DFT results

1. rhombohedral B$_4$NP$_2$As (space group R3m): mBJ calculated band gap 0.76 eV
2. cubic CdMnCr$_4$Se$_8$ (cadmium manganese chromium selenide) (space group F-43m): DFT (r2SCAN) energy above hull 2 meV/atom, cohesive energy 3.62 eV/atom, density 5.40 g/cm³
3. TiTaMoCo (space group P4mm): r2SCAN + SOC orbital moments (spins along a, Mo) -0.002 μB, orbital moments (spins along a, Co) 0.060 μB
4. P6$_3$/mmc Cr$_2$AlC(0001) grown on Fm-3m LaN(100): r2SCAN+rVV10 shortest distance across 1.84 Å, interface dipole 2.52 eV
5. C-type Sc$_2$O$_3$, H in an interstitial position next to the Sc vacancy: hybrid DFT (HSE06) (remark: the host may rearrange around v_Sc–H_i(+1)) binding energy (positive if they attract) (v_Sc(0) + H_i(+1) → v_Sc–H_i(+1)) 1.13 eV
6. tetragonal Fe-Al compound Fe$_4$Al$_3$ (space group I4/mmm): DFT (r2SCAN) formation energy -0.20 eV/atom
7. La3AuGe (space group P-1): DFT (r2SCAN) mean Bader basin volume (La) 28.5 Å³, mean Bader basin volume (Au) 32.9 Å³, mean Bader basin volume (Ge) 31.8 Å³
8. C54 TiGe$_2$ (space group Fddd): LDA (VWN) density of states within about 0.2 eV of the Fermi level 0.374 states/eV per atom
9. monoclinic Rb$_2$Na$_2$PaSe$_4$ (rubidium sodium protactinium selenide) (space group C2/m): r2SCAN+rVV10 formation energy -1.46 eV/atom
10. rock-salt CaO (space group Fm-3m), interstitial H: hybrid DFT (HSE06) transition level above valence band (+1/-1) 3.76 eV, transition level below conduction band (+1/-1) 1.55 eV
11. orthorhombic Y$_2$InSbO$_7$ (space group Imma): r2SCAN + SOC valence spin splitting 0.00 meV, valence spin splitting coefficient α 0.00 eV Å, conduction spin splitting 0.00 meV, conduction spin splitting coefficient α 0.00 eV Å
12. monoclinic BiSb$_7$Te$_{12}$ (space group C2/m), holes: hybrid DFT (HSE06) Seebeck coefficient at 600 K (doping 1e+18 per cm³) 455 μV/K, Seebeck coefficient at 600 K (doping 1e+19 per cm³) 303 μV/K, Seebeck coefficient at 600 K (doping 1e+20 per cm³) 177 μV/K, Seebeck coefficient at 600 K (doping 1e+21 per cm³) 57 μV/K
13. AlReO5 (space group P-43m): DFT-PBEsol volume 17.4 Å³/atom
14. AgCu2TaS4 (space group P-42m): r2SCAN + SOC undoped conductivity over relaxation time (a, 900 K) 3.7e-05 ×10¹⁸ per Ω m s, undoped conductivity over relaxation time (c, 900 K) 4.1e-05 ×10¹⁸ per Ω m s
15. monoclinic Sc-Pd-Cu compound Sc$_2$Pd$_3$Cu$_4$ (space group C2/m): DFT (r2SCAN) absorption of a small sphere in water (400 to 700 nm) 13 μm²/μm³, absorption of a small sphere in water (700 to 1350 nm) 7.4 μm²/μm³
16. cubic BeHg$_3$S$_4$ (beryllium mercury sulfide) (space group P-43m): DFT-PBEsol onset of strong absorption (10 per μm) 2.064 eV, reflectance at 589 nm 30.83 %, refractive index at 589 nm 3.418, extinction coefficient at 589 nm 0.498, refractive index at 193 nm 2.155, extinction coefficient at 193 nm 1.541
17. Ni$_{0.75}$Mg$_{0.25}$TiO$_3$ (space group R-3), random alloy: r2SCAN+U mean sizes of spin moments in atomic spheres (Ni) 1.69 μB
18. olivine-type Ca$_2$GeO$_4$, Ge self-interstitial, at the allowed chemical potentials that minimize its formation energy: r2SCAN with HSE06 band edges (remark: further charges may be stable) formation energy with Fermi level in mid gap 2.58 eV
19. VBO4 (space group I-4): DFT (r2SCAN) shear modulus 25 GPa, Young's modulus 52 GPa
20. Y3WB7 (space group Cmcm), (100) surface, ending in Y3WB7 over Y3WB7: DFT (r2SCAN) surface energy 2.64 J/m2
21. HfTiSi2 (space group Amm2): hybrid DFT (HSE06) formation energy -0.82 eV/atom
22. Ba2Au3InGa4 (space group P-4m2), neutral Au vacancy (5-fold site), 30-atom cell: DFT (r2SCAN) density of states within about 0.4 eV of the Fermi level 0.477 states/eV per atom
23. V2Mo2Al3 (space group R-3m): DFT (r2SCAN) interband ε2 (0.5 eV) 27, interband ε2 (0.75 eV) 54, interband ε2 (1 eV) 45, interband ε2 (1.25 eV) 43, interband ε2 (1.5 eV) 36, interband ε2 (2 eV) 27
24. orthorhombic La$_3$Cu$_4$P$_4$ (lanthanum copper phosphide) (space group Immm): DFT (r2SCAN) lattice constant a 4.056 Å, lattice constant b 4.198 Å, lattice constant c 23.58 Å
25. tetragonal KNa$_2$O(OH) (space group I4mm), C at the O position, 2a (0, 0, 0.36), allowed μ$_i$ giving the lowest defect ΔH$_f$: r2SCAN with HSE06 band edges formation energy with Fermi level in mid gap 3.41 eV
26. rhombohedral Li-Tl compound Li$_5$Tl$_2$ (space group R-3m): PBEsol + SOC superconducting gap 0.14 meV, London penetration depth 47 nm, coherence length 700 nm, Sommerfeld coefficient with phonon enhancement 8.6 mJ/(K² mol of formula units), states of both spins at Fermi level 0.33 per eV per atom, plasma energy 5.2 eV
27. P-6m2 WN(10-10) grown on F-43m InP(110): r2SCAN+rVV10 (remark: this method failed a lab check: work of separation) work of separation 0.61 J/m²
28. orthorhombic BaGa$_2$O$_4$ (barium gallium oxide) (space group Cmc2$_1$), T = 600 K: DFT (r2SCAN) lattice thermal conductivity within one 100 nm grain (a) 1.2 W/(m K), lattice thermal conductivity within one 100 nm grain (b) 1.2 W/(m K), lattice thermal conductivity within one 100 nm grain (c) 1.3 W/(m K)
29. V4W4Mo3 (space group C2/m): DFT (r2SCAN) elastic constant (C44) 116 GPa, elastic constant (C55) 118 GPa, elastic constant (C66) 105 GPa, elastic constant (C15) 22.4 GPa, elastic constant (C25) -28.0 GPa, elastic constant (C35) 7.2 GPa
30. orthorhombic Sc-Zn-Ga compound ScZn$_2$Ga (space group Cmc2$_1$), spin polarisation off: DFT (r2SCAN) volume 16.4 Å³/atom
31. V6RuRh (space group Cmmm): DFT (r2SCAN) calculated band gap 0.00 eV
32. Pt2ZnGa2Ge (space group Pnma): DFT (r2SCAN) volume 17.4 Å³/atom